Ag4Au5Zn in P2/m (+1% uniaxial strain along [100]) was studied in r2SCAN, where its longest Ag bond length in the first coordination shell equals 3.155 angstrom.